Computed values

Sn<sub>2</sub>Ge<sub>5</sub>Te<sub>7</sub> (R-3m, #166) | sX-LDA | calculated minimum vertical band gap: 0.310 eV
Ti3AlC2 (P63/mmc), dilute O solute on C's site | DFT (r2SCAN) | enthalpy of solution at saturation: -0.26 eV | volume change ΔV: -2.4 Å³ per solute atom
V3S2Se4 (P3m1), on the lattice of Mo3S2Se4 | HSE06+D3(BJ) | calculated bandgap: 0.00 eV
zinc-blende BeSe (F-43m) | DFT (r2SCAN) | one-dimensional r.m.s. amplitude of vibration of beryllium atoms at 298 K: 0.090 Å | one-dimensional r.m.s. amplitude of vibration of selenium atoms at 298 K: 0.074 Å
inverse perovskite InLu<sub>3</sub>N | DFT (r2SCAN) (remark: metallic, and in good metals electrons carry most of the heat) | carrier thermal conductivity at 300 K according to the Wiedemann–Franz law: 32 W/(m·K) | B/G: 1.30 | compressional wave velocity: 4.42 km/s | transverse sound velocity: 2.72 km/s | Debye-averaged speed of sound: 3.00 km/s | θ<sub>D</sub>: 328 K | minimum lattice contribution to the thermal conductivity: 0.74 W/(m·K)
Zr2Co2Zn (Immm) | DFT (r2SCAN) | volume per atom: 15.8 Å3/atom
SiC (P3m1, #156), under biaxial strain of +3% in the (11-20) plane, other dimensions fixed | PET-OMAD-S (machine-learned potential) | softest optical mode frequency at q = 0 (negative if unstable): 159.2 cm-1
B1 CaO, -0.8% (111) biaxial strain | DFT (r2SCAN) | softest optical mode frequency at q = 0 (negative if unstable): 291.6 cm-1 | mean high-frequency relative permittivity: 3.529 | n<sub>avg</sub> (long-wavelength limit, mean over directions): 1.879 | n<sub>e</sub> − n<sub>o</sub>: 0.006 [experiment: unstrained CaO (Fm-3m): electronic permittivity = 3.28 (square of refractive index, labelled sodium D line); unstrained CaO (lime, Fm-3m): refractive index = 1.838 (at 589 nm)]
AgLi<sub>3</sub>At<sub>4</sub> (I-42m, #121) | r2SCAN+rVV10 | hole effective mass in the ab plane: 1.2 mₑ | hole effective mass along the c axis: 1.3 mₑ
IrY<sub>6</sub>Si<sub>2</sub> (P-62m, #189) | DFT (r2SCAN) | average volume of yttrium atoms by Bader partitioning: 18.4 Å3 | average volume of iridium atoms by Bader partitioning: 41.3 Å3 | average volume of silicon atoms by Bader partitioning: 37.1 Å3
SnPbS<sub>2</sub> (Amm2, #38), +0.5% (001) biaxial strain | DFT (LDA) | calculated minimum vertical band gap: 0.620 eV
double perovskite RuTmBa<sub>2</sub>O<sub>6</sub>, 300 K | DFT (r2SCAN) | percentage ratio of third-order to harmonic forces under classical thermal sampling: 16 | 4ph percentage of the scattering rate of heat-carrying modes: 13 | Wigner coherence term as a percentage of total κ<sub>L</sub>: 3
Ni<sub>6</sub>Y<sub>3</sub>Si<sub>2</sub> (Im-3m, #229) | DFT (r2SCAN) | R at λ = 450 nm: 44 % | R at λ = 550 nm: 66 % | R at λ = 633 nm: 67 % | R at λ = 650 nm: 68 %
FeTaB (Cmcm, #63), at p = 8 GPa | DFT (r2SCAN) | volume per atom: 11.1 Å3/atom
YAsP<sub>4</sub> (P2<sub>1</sub>/m, #11), (110) face | DFT (r2SCAN) | surface energy per unit area: 0.75 J/m^2
Ta7MnC8 (Fm-3m) | DFT (r2SCAN) | maximum atomic magnetic moment μ<sub>max</sub>: 3.42 μ_B | saturation magnetisation μ_0M_s: 0.00 T | absolute spin polarisation at the Fermi level: 0.00 % | lowest energy among non-FM spin configurations, referenced to FM: -94 meV per magnetic atom
RuRhO<sub>4</sub> (Cmmm, #65) | DFT (r2SCAN) | bulk modulus B: 271 GPa
Ge<sub>3</sub>SeS<sub>2</sub> (P2<sub>1</sub>/m, #11) | HSE06 + spin-orbit coupling | S (undoped, highest-σ direction, 600 K): -370 μV/K | S (undoped, highest-σ direction, 900 K): -269 μV/K | undoped Seebeck coefficient along the second-best conducting direction at 600 K: -513 μV/K | undoped Seebeck coefficient along the second-best conducting direction at 900 K: -317 μV/K | thermoelectric power of the undoped crystal along its least conducting principal axis at 600 K: -209 μV/K | thermoelectric power of the undoped crystal along its least conducting principal axis at 900 K: -181 μV/K
Ru<sub>4</sub>Mn<sub>2</sub>SiGe (P4/mmm, #123) | SevenNet-0 (machine-learned potential) | shear modulus (VRH average): 46.31 GPa | Hill-averaged Young's modulus: 130.8 GPa | C11: 311.5 GPa | C12: 200.6 GPa | C13: 222.0 GPa | C33: 312.9 GPa
ML WSSe (S side down)/NiTe<sub>2</sub> interface | r2SCAN+rVV10 | unrelaxed work of separation W<sub>sep</sub>: 0.294 J/m^2 | interfacial separation d<sub>int</sub>: 3.45 Å | WF of the contact: 4.66 eV | shift of the vacuum level caused by the 2D overlayer: -0.667 eV
Y2BiSb (I41/amd) | r2SCAN+rVV10 | bulk modulus B: 63 GPa
GaScSr (P4/nmm, #129) | DFT (r2SCAN) | principal EFG component V<sub>zz</sub> at the Sr site: -4.55 ×10²¹ V/m² | (V<sub>xx</sub> − V<sub>yy</sub>)/V<sub>zz</sub> at the Sr site: 0.00 | absolute value of the nuclear quadrupole coupling constant of strontium: 33.6 MHz | highest ν<sub>NQR</sub>(Sr): 5.60 MHz | principal EFG component V<sub>zz</sub> at the Sc site: 2.28 ×10²¹ V/m² | (V<sub>xx</sub> − V<sub>yy</sub>)/V<sub>zz</sub> at the Sc site: 0.00
ordered CuIn<sub>0.5</sub>Ga<sub>0.5</sub> (P4/mmm, #123) | MACE-MPA-0 (machine-learned potential) | softest optical mode frequency at q = 0 (negative if unstable): 65.46 cm-1
Zr3Pt3Zn2Ga (Amm2) | DFT (r2SCAN) (remark: doubtful: the cell and its end members may not have kept one structure) | ΔE<sub>mix</sub> vs. P-62m ZrPtGa and P-62m ZrPtZn: -3.691 meV per atom
Li<sub>3</sub>BO<sub>3</sub> (P2<sub>1</sub>/c, #14) | DFT (r2SCAN) (remark: without LO-TO splitting) | highest Γ-point phonon frequency: 1387 cm-1
IrSrSi<sub>2</sub> (Cmcm, #63) | DFT (r2SCAN) | ε<sub>1</sub> at 633 nm: -1.5 | absorptive part ε<sub>2</sub> of the complex permittivity for 633 nm light: 10
TiAs<sub>2</sub>O<sub>7</sub> (P2<sub>1</sub>/c, #14), 300 K | DFT (r2SCAN) | percentage ratio of third-order to harmonic forces under classical thermal sampling: 15 | 4ph percentage of the scattering rate of heat-carrying modes: 21 | Wigner coherence term as a percentage of total κ<sub>L</sub>: 22
Rh2Bi3 (P63/mmc) | DFT (r2SCAN) | volume per atom: 23.4 Å3/atom
Zr<sub>2</sub>Y<sub>3</sub>N<sub>4</sub> (P-3m1, #164), (0001) face, outermost layer Y, subsurface N and Zr | r2SCAN+rVV10 | surface energy per unit area: 1.32 J/m^2
baddeleyite-type TaNO, (100) face, slab thickness = 9.8 Å | hybrid DFT (HSE06) | calculated bandgap: 2.73 eV [experiment: bulk TaNO (P21/c): band gap = 2.5 eV (approximate value)]
Cr<sub>2</sub>CaS<sub>4</sub> (Imma, #74) | DFT (r2SCAN) | N<sub>v</sub> at 300 K: 1.3e+20 per cm³ | ΔE to next VB (same spin): 0.07 eV | energy separation between the spin-up and spin-down valence-band maxima: 0.13 eV
a-SiSrON (36.2 at.% Si, 5.9 at.% Sr, 16.8 at.% O and 41.1 at.% N) | DFT (r2SCAN) (remark: a learned potential made the glass) | zero-frequency dielectric constant: 9.188